DFT results

[r2SCAN meta-GGA] MgPt3 [Pm-3m]: N(EF) including spin-orbit coupling = 0.98 per eV per atom, E_coh (SOC) = 4.88 eV per atom
[r2SCAN meta-GGA] Fe2Zr5Sb [#140]: N(EF) including spin-orbit coupling = 0.82 per eV per atom
[r2SCAN meta-GGA] Ir5Ru4 [#139]: N(EF) including spin-orbit coupling = 0.85 per eV per atom, E_coh (SOC) = 6.29 eV per atom
[r2SCAN meta-GGA] Y2Pt2Sn [C2/c]: N(EF) including spin-orbit coupling = 0.54 per eV per atom
[r²SCAN+rVV10] Au2SiTe3 [#44]: N(EF) including spin-orbit coupling = 0.19 per eV per atom
[r2SCAN meta-GGA] Pd14VTa [#123]: N(EF) including spin-orbit coupling = 0.91 per eV per atom
[r²SCAN+rVV10] 1T'-tantalum ditelluride: N(EF) including spin-orbit coupling = 0.34 per eV per atom
[r2SCAN meta-GGA] Pd3NiTiHf2As4 [#6]: N(EF) including spin-orbit coupling = 0.09 per eV per atom
[r²SCAN+rVV10] Na3CrV2Te6 [C2/m]: N(EF) including spin-orbit coupling = 0.30 per eV per atom
[r2SCAN meta-GGA] RuTa15 [#221]: N(EF) including spin-orbit coupling = 1.14 per eV per atom, E_coh (SOC) = 7.50 eV per atom
[r2SCAN meta-GGA] PtNdSb [#186]: N(EF) including spin-orbit coupling = 0.24 per eV per atom
[r2SCAN meta-GGA] Mg5In4Sn2 [Pbam]: N(EF) including spin-orbit coupling = 0.38 per eV per atom
[r2SCAN meta-GGA] Zn2Au3Pd [#12]: N(EF) including spin-orbit coupling = 0.29 per eV per atom
[r2SCAN meta-GGA] MnTaB2 [#62]: N(EF) including spin-orbit coupling = 0.35 per eV per atom, E_coh (SOC) = 6.36 eV per atom
[r2SCAN meta-GGA] MgTi2Pt2CuZn2 [P-4m2]: N(EF) including spin-orbit coupling = 0.54 per eV per atom, E_coh (SOC) = 4.07 eV per atom
[r2SCAN meta-GGA] IrFeLaSi2 [#119]: N(EF) including spin-orbit coupling = 0.60 per eV per atom, E_coh (SOC) = 5.62 eV per atom
[r2SCAN meta-GGA] CoRh2Ir [I-4m2]: N(EF) including spin-orbit coupling = 0.78 per eV per atom, E_coh (SOC) = 5.39 eV per atom
[r²SCAN+rVV10] Sn2Cs3I9 [#164]: N(EF) including spin-orbit coupling = 0.06 per eV per atom
[r2SCAN meta-GGA] VTa2B6 [#191]: N(EF) including spin-orbit coupling = 0.29 per eV per atom, E_coh (SOC) = 7.02 eV per atom
[r2SCAN meta-GGA] SnLa3Ge [#69]: N(EF) including spin-orbit coupling = 0.25 per eV per atom
[r²SCAN+U+rVV10] V2CsI8 [#2]: N(EF) including spin-orbit coupling = 0.60 per eV per atom
[r2SCAN meta-GGA] PtAsTe [#198]: N(EF) including spin-orbit coupling = 0.51 per eV per atom
[r2SCAN meta-GGA] L12 hafnium trialuminide: N(EF) including spin-orbit coupling = 0.41 per eV per atom, E_coh (SOC) = 4.61 eV per atom
[r2SCAN meta-GGA] TaPd7Pt4 [P-1]: N(EF) including spin-orbit coupling = 0.85 per eV per atom
[r2SCAN meta-GGA] Sn4Ni2Sr3 [#12]: N(EF) including spin-orbit coupling = 0.55 per eV per atom
[r2SCAN meta-GGA] Ti7HfN8 [#225]: N(EF) including spin-orbit coupling = 0.43 per eV per atom, E_coh (SOC) = 6.72 eV per atom
[r2SCAN meta-GGA] Ta3Fe [Pm-3n]: N(EF) including spin-orbit coupling = 0.68 per eV per atom, E_coh (SOC) = 6.77 eV per atom
[r2SCAN meta-GGA] TaGdC2 [#166]: N(EF) including spin-orbit coupling = 0.16 per eV per atom
[r2SCAN meta-GGA] AgAu3 [Cmmm]: N(EF) including spin-orbit coupling = 0.28 per eV per atom
[r²SCAN+U+rVV10] VHgSbI6 [#149]: N(EF) including spin-orbit coupling = 0.42 per eV per atom
[r2SCAN meta-GGA] Zn3AuPdRhZr3 [#174]: N(EF) including spin-orbit coupling = 0.52 per eV per atom
[r2SCAN meta-GGA] Pt5In [Cmmm]: N(EF) including spin-orbit coupling = 0.93 per eV per atom